Simulation summary

At the r2SCAN level, cobalt(II) titanate (R3c) shows a bulk modulus K of 196 GPa.

At the optB88-vdW level, hcp Tm (P63/mmc) shows a bulk modulus K of 48 GPa. When it is measured, the bulk modulus is 44.5 GPa (hcp, 300 K, adiabatic).

According to r2SCAN, MgGa2Al2 (I4/mmm) has a bulk modulus K of 68 GPa.

At the r2SCAN level, ScPd6Si4 (scandium palladium silicide) (P-6m2) shows a bulk modulus K of 176 GPa.

According to r2SCAN, FeNi4Ga intermetallic (C2/m) has a bulk modulus K of 194 GPa.

According to PBEsol, SrCa2In2As4 (C2/m) has a bulk modulus K of 37 GPa.

At the r2SCAN level, Sc4SbSeBr4 (P3m1) shows a bulk modulus K of 20 GPa.

According to r²SCAN+rVV10, KLi2Sb (potassium lithium antimonide) (Pmmn) has a bulk modulus K of 18 GPa.

According to MACE-MPA-0 (machine-learned potential), γ′-trinickel aluminide has a bulk modulus K of 160 GPa. Experimentally, it has a bulk modulus of 179.3 GPa (L1_2).

According to r²SCAN+D3(BJ), HfCl2Br2 (P2/c) has a bulk modulus K of 12 GPa.

At the r2SCAN level, Mn3Ni2Cu intermetallic (P-3m1) shows a bulk modulus K of 141 GPa.

At the PET-OMat-S (machine-learned potential) level, ScS (P63/mmc) shows a bulk modulus K of 91 GPa.

At the r2SCAN level, La2Pd3ZnGa4 intermetallic (P-4m2) shows a bulk modulus K of 101 GPa.

At the PET-OMAD-S (machine-learned potential) level, MgLu2HfO6 (magnesium lutetium hafnium oxide) (R-3) shows a bulk modulus K of 127 GPa.

According to r²SCAN+rVV10, Pb3Cu3(PO4)4 (C2/c) has a bulk modulus K of 73 GPa.

At the r2SCAN level, La2Pd3AgGe4 (lanthanum palladium silver germanide) (P-4m2) shows a bulk modulus K of 110 GPa.

According to r2SCAN, V4Al2CN (P-3m1) has a bulk modulus K of 190 GPa.

According to r2SCAN, Cd2Si2Sb3As (C2) has a bulk modulus K of 55 GPa.

At the PBEsol level, ZrNb4Mn5 (P4/mmm) shows a bulk modulus K of 221 GPa.

According to r²SCAN+rVV10, La3SbI3 (I4_132) has a bulk modulus K of 32 GPa.

According to r2SCAN, LaPtGa2Al intermetallic (Imm2) has a bulk modulus K of 98 GPa.

According to r2SCAN, Ru2PdPt8 intermetallic (C2/m) has a bulk modulus K of 263 GPa.

According to r2SCAN, Ni5Ge2 (nickel germanide) (P6_3cm) has a bulk modulus K of 197 GPa.

According to r2SCAN, ThTiO4 (thorium titanium oxide) (I4_1/a) has a bulk modulus K of 176 GPa.